Calculations on orthorhombic MgCoGa$_{3}$O$_{7}$ (space group Cmme) with PBE+U yield a unit-cell volume of 632.2 Å³ and a number of atoms in the cell of 48. Calculations on trigonal GeBi$_{4}$STe$_{6}$ (space group P$\bar{3}$m1) with r2SCAN+rVV10+SOC yield a unit-cell volume of 384.6 Å³ and a number of formula units Z of 1. Calculations on perovskite RbMnF3 (space group Pm-3m) with DFT (LDA) yield a unit-cell volume (5 atoms) of 70.10 Å³. With HSE06+D3, we obtain for rhombohedral Sb$_{2}$S$_{2}$Se (space group R$\bar{3}$m) a unit-cell volume (hexagonal axes) of 380.4 Å³ and a number of formula units Z of 3. With PBE+D3(BJ), we obtain for monoclinic TiPtS$_{4}$ (space group P2/m) a unit-cell volume (Z = 1) of 109.0 Å³. Calculations on tetragonal HfTiN$_{2}$ (space group P4/mmm) with vdW-DF-cx yield a unit-cell volume of 42.42 Å³, a number of formula units Z of 1 and a volume per atom of 10.60 Å³. With r2SCAN+SOC, we obtain for orthorhombic ScNb$_{2}$Mo (space group Immm) a unit-cell volume of 147.6 Å³ and a number of formula units Z of 2. With r2SCAN+rVV10, we obtain for orthorhombic Ra$_{4}$TeSeF$_{4}$ (space group Cmmm) a unit-cell volume (20 atoms) of 548.9 Å³.